Calculated properties

cubic dimagnesium stannide was studied in r2SCANh, where its conventional cell volume (Z = 4) equals 307.1 Å³.
Within r2SCAN, orthorhombic Tc2P (#62) is found to have a conventional cell volume of 160.3 Å³ and a number of formula units Z of 4.
Within r2SCAN, GaBiO (R-3m) is found to have a conventional cell volume (hexagonal axes, 18 atoms) of 330.1 Å³.
trigonal ReSnCl6 (#147) was studied in r2SCAN+rVV10, where its conventional cell volume (16 atoms) equals 440.8 Å³ and its volume per atom equals 27.55 Å³.
Within r2SCAN, monoclinic CuPdCa4 (#15) is found to have a conventional cell volume of 699.4 Å³, a number of atoms in the cell of 24 and a volume per atom of 29.14 Å³.
Within PBEsol, tetragonal ordered SnS0.25Se0.5Te0.25 (#99) is found to have a conventional cell volume (8 atoms) of 217.7 Å³ and a volume per atom of 27.22 Å³.
Within PBEsol, cubic Cu3SbTe4 (#215) is found to have a conventional cell volume of 190.9 Å³, a number of atoms in the cell of 8 and a volume per atom of 23.86 Å³.
Within r2SCAN+rVV10, LaPaSe4 (P2/m) is found to have a conventional cell volume (6 atoms) of 194.0 Å³.
Within HSE06, orthorhombic Sn4Mo3ReW4 (#38) is found to have a conventional cell volume (Z = 2) of 439.6 Å³.
Within PBE, AuCuSn2 (Imm2) is found to have a conventional cell volume (Z = 4) of 345.8 Å³ and a volume per atom of 21.62 Å³.
orthorhombic NbAlPtO6 (#33) was studied in r2SCAN, where its conventional cell volume (36 atoms) equals 412.6 Å³ and its volume per atom equals 11.46 Å³.
double perovskite WNiCa2O6 was studied in r2SCAN+rVV10, where its conventional cell volume equals 226.0 Å³, its number of formula units Z equals 2 and its volume per atom equals 11.30 Å³.
Within r2SCAN, tetragonal ZrHf4C5 (#139) is found to have a conventional cell volume of 251.2 Å³ and a number of formula units Z of 2.
rhombohedral BiCaBa2O6 (#148) was studied in r2SCAN, where its conventional cell volume (hexagonal axes, 30 atoms) equals 484.6 Å³.
LaMo3N5 (P4/mmm) was studied in r2SCAN, where its conventional cell volume (Z = 3) equals 329.7 Å³.
Within PBEsol, monoclinic Zn2Cs2Te5 (#12) is found to have a conventional cell volume (18 atoms) of 643.9 Å³.
Within PBEsol, hexagonal Zn5Fe3Ti4 (#187) is found to have a conventional cell volume (Z = 1) of 162.5 Å³ and a volume per atom of 13.54 Å³.
LaNi12B6 (Cmc21) was studied in revTPSS, where its conventional cell volume (Z = 4) equals 760.0 Å³ and its volume per atom equals 10.00 Å³.
orthorhombic Mo3O8 (#65) was studied in r2SCAN, where its conventional cell volume equals 292.6 Å³, its number of formula units Z equals 2 and its volume per atom equals 13.30 Å³.
Within r2SCAN, KGdRu4P4 (P4/mmm) is found to have a conventional cell volume (10 atoms) of 181.2 Å³ and a volume per atom of 18.12 Å³.
trigonal Zn6CuHf2 (#164) was studied in r2SCAN, where its conventional cell volume (Z = 1) equals 138.3 Å³ and its volume per atom equals 15.37 Å³.
Within PBEsol, Cd7ZnS8 (P3m1) is found to have a conventional cell volume of 385.7 Å³ and a number of formula units Z of 1.
beta′-RuTa was studied in r2SCAN, where its conventional cell volume (Z = 1) equals 31.57 Å³.
Ru3ZnGa2 (P4/mmm) was studied in HSE06, where its conventional cell volume equals 80.66 Å³, its number of formula units Z equals 1 and its volume per atom equals 13.44 Å³.
orthorhombic Be8BCl3F16 (#44) was studied in r2SCAN, where its conventional cell volume equals 794.1 Å³ and its number of formula units Z equals 2.
hexagonal Ti3Zr3Ge2As (#189) was studied in MACE-MPA-0 (machine-learned potential), where its conventional cell volume (Z = 1) equals 160.4 Å³ and its volume per atom equals 17.83 Å³.
TiRh6In5 (Cmmm) was studied in r2SCAN, where its conventional cell volume equals 387.6 Å³ and its number of formula units Z equals 2.
Cd4Ga3Al5S16 (I-4) was studied in r2SCANh, where its conventional cell volume (56 atoms) equals 1270 Å³ and its volume per atom equals 22.68 Å³.
Within PBEsol, monoclinic Ga2ZnLi2Na4 (#8) is found to have a conventional cell volume (18 atoms) of 419.4 Å³.
hexagonal Ti4N2PSe (#187) was studied in r2SCAN, where its conventional cell volume (Z = 1) equals 100.8 Å³ and its volume per atom equals 12.60 Å³.
Within r2SCAN-L, tetragonal GaZrSc2C (#123) is found to have a conventional cell volume (Z = 1) of 89.01 Å³.
Within r2SCAN+rVV10, orthorhombic CoV11 (#71) is found to have a conventional cell volume of 306.8 Å³ and a number of formula units Z of 2.